First-principles data

Cu2SnSiF12 (P-1) by SevenNet-l3i5 (machine-learned potential) -> volume of the conventional unit cell 205.3 Å³, number of atoms in the cell 16
rhombohedral In2TeS (R3m, No. 160) by optB86b-vdW -> volume of the conventional unit cell (hexagonal axes) 370.8 Å³, number of formula units Z 3
trigonal ZrMg2N2 (P-3m1, No. 164) by r2SCAN+rVV10 -> volume of the conventional unit cell 68.00 Å³, number of formula units Z 1, volume per atom 13.60 Å³
Au3PdSn3 (R-3) by r2SCAN meta-GGA -> volume of the conventional unit cell (hexagonal axes, 42 atoms) 956.2 Å³